Calculated properties

Cs2NaVS4 (Fddd) | r²SCAN+rVV10 | D_calc 2.96 g/cm3 | E_compound − E_competing phases 47 meV atom⁻¹ | atomisation energy per atom 3.84 eV per atom
Ag2VF8 (P-1) | r²SCAN+U | D_calc 4.21 g/cm3 | E_compound − E_competing phases 60 meV atom⁻¹ | DOS at EF 0.10 per eV per atom
elemental chlorine (Cmce), spin-paired calculation | r²SCAN+U | D_calc 2.11 g/cm3; vs experiment: Cl2 (orthorhombic, Cmce): density 2.09 g/cm³
HgSe6Br2 (C2/m) | r²SCAN+rVV10 | D_calc 5.58 g/cm3 | E_compound − E_competing phases 24 meV atom⁻¹ | atomisation energy per atom 2.37 eV per atom
KSc2Cu3P4 (P3m1) | r²SCAN+rVV10 | D_calc 4.06 g/cm3 | E_compound − E_competing phases 100 meV atom⁻¹ | atomisation energy per atom 4.35 eV per atom | DOS at EF 0.35 per eV per atom
ScUHf2N4 (R3m) | r²SCAN | D_calc 11.76 g/cm3 | E_compound − E_competing phases 42 meV atom⁻¹ | atomisation energy per atom 7.08 eV per atom | DOS at EF 0.34 per eV per atom
SrHgSn2O6 (Pmc21) | r²SCAN | D_calc 8.00 g/cm3 | atomisation energy per atom 4.42 eV per atom
ZrCoP (Pnma) | r²SCAN | D_calc 7.27 g/cm3 | E_compound − E_competing phases -74 meV atom⁻¹ | atomisation energy per atom 5.74 eV per atom | DOS at EF 0.14 per eV per atom
SrCa3O4 (I4/mmm) | r²SCAN | D_calc 3.84 g/cm3 | E_compound − E_competing phases 35 meV atom⁻¹ | atomisation energy per atom 5.55 eV per atom
Cs2SnP2 (Ibam) | r²SCAN | D_calc 3.93 g/cm3 | E_compound − E_competing phases 13 meV atom⁻¹ | atomisation energy per atom 2.79 eV per atom
In3P2SCl (Pmn21) | r²SCAN+rVV10 | D_calc 4.20 g/cm3 | E_compound − E_competing phases 45 meV atom⁻¹ | atomisation energy per atom 3.39 eV per atom
Mg2Ta2Os3Pt (P42/mcm) | GGA-PBE | D_calc 15.50 g/cm3 | E_compound − E_competing phases 28 meV atom⁻¹ | atomisation energy per atom 6.62 eV per atom | DOS at EF 0.17 per eV per atom
SrMg3P (Pm-3m) | r²SCAN | D_calc 2.31 g/cm3 | E_compound − E_competing phases 553 meV atom⁻¹ | atomisation energy per atom 2.13 eV per atom | DOS at EF 0.55 per eV per atom
Th2Ni2SnBi (P-4m2) | r²SCAN | D_calc 10.49 g/cm3 | E_compound − E_competing phases 45 meV atom⁻¹ | atomisation energy per atom 5.11 eV per atom | DOS at EF 0.52 per eV per atom
Cs2MgSiO4 (F-43m) | GGA-PBE | D_calc 4.42 g/cm3 | E_compound − E_competing phases -10 meV atom⁻¹ | atomisation energy per atom 4.88 eV per atom
CsIF2 (R-3m) | r²SCAN+rVV10 | D_calc 3.96 g/cm3 | E_compound − E_competing phases 21 meV atom⁻¹ | atomisation energy per atom 3.03 eV per atom
PbFCl-type barium hydride bromide | r²SCAN | D_calc 4.73 g/cm3 | E_compound − E_competing phases -47 meV atom⁻¹ | atomisation energy per atom 3.57 eV per atom; vs experiment: density 4.69 g/cm³ (PbFCl type)
LuCd2Sn (P4/mmm) | r²SCAN+rVV10 | D_calc 9.61 g/cm3 | E_compound − E_competing phases -34 meV atom⁻¹ | atomisation energy per atom 3.07 eV per atom | DOS at EF 0.27 per eV per atom
W2Mo2ReC5 (P-6m2) | GGA-PBE | D_calc 12.89 g/cm3 | E_compound − E_competing phases 31 meV atom⁻¹ | atomisation energy per atom 7.74 eV per atom | DOS at EF 0.18 per eV per atom
LaBe2 (P6/mmm) | GGA-PBE | D_calc 4.52 g/cm3 | atomisation energy per atom 3.65 eV per atom | DOS at EF 1.16 per eV per atom
Cs3CuO3 (Imm2) | r²SCAN | D_calc 4.54 g/cm3 | E_compound − E_competing phases 32 meV atom⁻¹ | atomisation energy per atom 3.19 eV per atom
HfTcRuSb (P4/nmm) | r²SCAN+rVV10 | D_calc 12.64 g/cm3 | E_compound − E_competing phases -18 meV atom⁻¹ | atomisation energy per atom 6.25 eV per atom | DOS at EF 0.03 per eV per atom
Na2Ba2TeF4 (Cmmm) | r²SCAN+rVV10 | D_calc 4.74 g/cm3 | atomisation energy per atom 4.58 eV per atom
UOs (I213) | r²SCAN | D_calc 19.99 g/cm3 | atomisation energy per atom 6.91 eV per atom | DOS at EF 1.21 per eV per atom
caesium hexafluorophosphate (R-3m) | GGA-PBE | D_calc 3.19 g/cm3 | E_compound − E_competing phases -204 meV atom⁻¹ | atomisation energy per atom 4.19 eV per atom
CsLiGa2Br6 (R3) | r²SCAN+rVV10 | D_calc 3.63 g/cm3 | E_compound − E_competing phases 75 meV atom⁻¹ | atomisation energy per atom 2.99 eV per atom
α2-trititanium aluminide | r²SCAN | D_calc 4.28 g/cm3 | E_compound − E_competing phases -41 meV atom⁻¹ | atomisation energy per atom 4.71 eV per atom | DOS at EF 0.53 per eV per atom; vs experiment: density 4.3 g/cm³ (stoichiometric binary)
vanadium(III) oxyfluoride (Pmn21) | r²SCAN+rVV10 | D_calc 4.42 g/cm3 | E_compound − E_competing phases -37 meV atom⁻¹ | atomisation energy per atom 5.90 eV per atom | DOS at EF 0.09 per eV per atom; vs experiment: VOF (rutile, P42/mnm): density 4.46 g/cm³ (directly observed density)
AlGe2Si5 (P-4m2), spin-paired calculation | r²SCAN | D_calc 3.05 g/cm3 | atomisation energy per atom 4.29 eV per atom | DOS at EF 0.113 per eV per atom
La3Pt (Pnma) | r²SCAN | D_calc 7.89 g/cm3 | E_compound − E_competing phases 9 meV atom⁻¹ | atomisation energy per atom 5.06 eV per atom | DOS at EF 0.85 per eV per atom
SrNi3O6 (C2/m) | r²SCAN+U | D_calc 4.90 g/cm3
heterogenite-3R (cobalt oxide hydroxide) | GGA-PBEsol | D_calc 5.07 g/cm3; vs experiment: density 4.92 g/cm³ (NaHF2 type, X-ray density, X-ray powder diffraction)